{"compound": "wurtzite gallium nitride", "system": "P-N pair (P_N–N_i)", "method": "hybrid DFT (HSE06)", "remark": "P_N–N_i(+3) has rearranged away from the named sites", "binding energy (positive if they attract) (P_N(+1) + N_i(+2) → P_N–N_i(+3)) [eV]": 2.77}
{"compound": "alpha-quartz GeO2", "space_group": "P3121", "system": "Si on Ge's site next to interstitial H", "method": "PBE0", "binding energy (positive if they attract) (Si_Ge(0) + H_i(+1) → Si_Ge–H_i(+1)) [eV]": -0.05}
{"compound": "monoclinic hafnium oxide", "system": "Zr-vacancy pair (Zr_Hf–Vac_Hf)", "method": "DFT (r2SCAN)", "remark": "the host may rearrange around Zr_Hf–v_Hf(0); the host may rearrange around v_Hf(0)", "binding energy (positive if they attract) (Zr_Hf(0) + v_Hf(0) → Zr_Hf–v_Hf(0)) [eV]": 0.04}
{"compound": "hafnium silicate", "space_group": "I4_1/amd", "system": "P-Y pair (P_Si–Y_Hf)", "method": "PBE0", "binding energy (positive if they attract) (P_Si(+1) + Y_Hf(0) → P_Si–Y_Hf(+1)) [eV]": 0.19, "binding energy (positive if they attract) (P_Si(+1) + Y_Hf(-1) → P_Si–Y_Hf(0)) [eV]": 0.49, "binding energy (positive if they attract) (P_Si(-1) + Y_Hf(-1) → P_Si–Y_Hf(-2)) [eV]": 0.00}
{"compound": "baddeleyite (zirconia)", "system": "C-Y pair (C_O–Y_Zr)", "method": "hybrid DFT (HSE06)", "binding energy (positive if they attract) (Fermi level at mid-gap) [eV]": 1.30, "binding energy (positive if they attract) (Fermi level at the conduction band's bottom) [eV]": -0.78, "binding energy (positive if they attract) (between neutral defects) [eV]": 2.98}
{"compound": "zinc-blende SiGe", "system": "P-P pair (P_Si–P_Si), an ordered alloy", "method": "hybrid DFT (HSE06)", "remark": "P_Si–P_Si(+2) can rearrange into a lower defect; P_Si–P_Si can rearrange into a lower defect; P_Si(+1) can rearrange into a lower defect", "binding energy (positive if they attract) (P_Si(+1) + P_Si(+1) → P_Si–P_Si(+2)) [eV]": -0.29}
{"compound": "zinc-blende gallium arsenide", "system": "Sn-vacancy pair (Sn_Ga–Vac_As)", "method": "hybrid DFT (HSE06)", "remark": "Sn_Ga–v_As(-1) can rearrange into a lower defect; Sn_Ga–v_As can rearrange into a lower defect; v_As can rearrange into a lower defect", "binding energy (positive if they attract) (Sn_Ga(+1) + v_As(-1) + e⁻ → Sn_Ga–v_As(-1)) [eV]": 1.43}
{"compound": "alpha-quartz silica", "system": "Ge-Mg pair (Ge_Si–Mg_Si)", "method": "hybrid DFT (HSE06)", "remark": "the host may rearrange around Mg_Si(0)", "binding energy (positive if they attract) (Ge_Si(0) + Mg_Si(0) → Ge_Si–Mg_Si(0)) [eV]": 0.23}
{"compound": "diamond cubic Si", "space_group": "Fd-3m", "system": "Ga on Si's site next to a vacancy of Si", "method": "hybrid DFT (HSE06)", "binding energy (positive if they attract) (Fermi level at the valence band's top) [eV]": 1.61, "binding energy (positive if they attract) (Fermi level at mid-gap) [eV]": 1.03, "binding energy (positive if they attract) (between neutral defects) [eV]": 1.60}
{"compound": "4H-SiC", "space_group": "P63mc", "system": "B on C's site next to interstitial C", "method": "DFT (r2SCAN)", "remark": "B_C–C_i(+2) has rearranged away from the named sites", "binding energy (positive if they attract) (B_C(0) + C_i(+2) → B_C–C_i(+2)) [eV]": 4.05}
{"compound": "bixbyite indium oxide", "system": "Mg-vacancy pair (Mg_In–Vac_In)", "method": "DFT (r2SCAN)", "remark": "Mg_In–v_In(-4) may not be converged", "binding energy (positive if they attract) (Mg_In(-1) + v_In(-3) → Mg_In–v_In(-4)) [eV]": -1.06}
{"compound": "2H-aluminum nitride", "system": "Y-vacancy pair (Y_Al–Vac_N)", "method": "hybrid DFT (HSE06)", "binding energy (positive if they attract) (Fermi level at the valence band's top) [eV]": 1.03, "binding energy (positive if they attract) (Fermi level at mid-gap) [eV]": 0.83, "binding energy (positive if they attract) (Fermi level at the conduction band's bottom) [eV]": 1.96, "binding energy (positive if they attract) (between neutral defects) [eV]": 1.31}